Simulation summary

formula & space group & method & result \\
\hline
Rb2CePu2S6 (rubidium cerium plutonium sulfide) & C2/m & r2SCAN+rVV10 & energy above hull 19 meV/atom; cohesive energy 4.87 eV/atom; states at Fermi level 0.92 per eV per atom; unenhanced Sommerfeld coefficient 23.8 mJ/(mol K²); density 4.89 g/cm³; formation energy with spin-orbit coupling -1.976 eV/atom \\
Ba3Al2 intermetallic & Cmmm & r²SCAN & energy above hull 60 meV/atom; cohesive energy 2.81 eV/atom; states at Fermi level 0.80 per eV per atom; unenhanced Sommerfeld coefficient 9.35 mJ/(mol K²); density 3.55 g/cm³ \\
Ba3Cu2Ga2 intermetallic & C2/m & r²SCAN & energy above hull 88 meV/atom; cohesive energy 3.01 eV/atom; states at Fermi level 0.62 per eV per atom; unenhanced Sommerfeld coefficient 10.29 mJ/(mol K²); density 5.25 g/cm³ \\
TiCoGe (titanium cobalt germanide) & Pnma & r²SCAN & energy above hull 8 meV/atom; cohesive energy 5.00 eV/atom; states at Fermi level 0.49 per eV per atom; unenhanced Sommerfeld coefficient 3.48 mJ/(mol K²); density 7.25 g/cm³ \\
BaIn6 intermetallic & Cmcm & r²SCAN & energy above hull 38 meV/atom; cohesive energy 2.68 eV/atom; states at Fermi level 0.23 per eV per atom; unenhanced Sommerfeld coefficient 3.85 mJ/(mol K²); density 6.52 g/cm³ \\
Au4Zn intermetallic & I4/m & r²SCAN & energy above hull 25 meV/atom; cohesive energy 3.13 eV/atom; states at Fermi level 0.27 per eV per atom; unenhanced Sommerfeld coefficient 3.25 mJ/(mol K²); density 16.8 g/cm³; formation energy with spin-orbit coupling -0.099 eV/atom \\
NbV2Pt8 intermetallic & C2/m & r²SCAN & energy above hull 36 meV/atom; cohesive energy 6.15 eV/atom; states at Fermi level 0.79 per eV per atom; unenhanced Sommerfeld coefficient 20.6 mJ/(mol K²); density 17.57 g/cm³; formation energy with spin-orbit coupling -0.569 eV/atom \\
Sc5MnRh6 intermetallic & Immm & r²SCAN & energy above hull 3 meV/atom; cohesive energy 5.65 eV/atom; states at Fermi level 0.23 per eV per atom; unenhanced Sommerfeld coefficient 6.5 mJ/(mol K²); density 7.71 g/cm³ \\
YMg2In intermetallic & P4/mmm & r²SCAN & energy above hull 44 meV/atom; cohesive energy 2.83 eV/atom; states at Fermi level 0.50 per eV per atom; unenhanced Sommerfeld coefficient 4.68 mJ/(mol K²); density 4.30 g/cm³ \\
Rh5AgGa4 intermetallic & P4/mmm & r²SCAN & energy above hull 2 meV/atom; cohesive energy 4.72 eV/atom; states at Fermi level 0.27 per eV per atom; unenhanced Sommerfeld coefficient 6.5 mJ/(mol K²); density 10.72 g/cm³ \\
Ta2V4Au3C3 & C2/c & r²SCAN & energy above hull 26 meV/atom; cohesive energy 6.10 eV/atom; states at Fermi level 0.66 per eV per atom; unenhanced Sommerfeld coefficient 18.7 mJ/(mol K²); density 12.54 g/cm³; formation energy with spin-orbit coupling -0.472 eV/atom \\
YbPa3O8 (ytterbium protactinium oxide) & Pm-3m & r²SCAN & energy above hull 0.0 meV/atom; cohesive energy 7.57 eV/atom; states at Fermi level 0.59 per eV per atom; unenhanced Sommerfeld coefficient 16.7 mJ/(mol K²); density 10.48 g/cm³; formation energy with spin-orbit coupling -3.939 eV/atom \\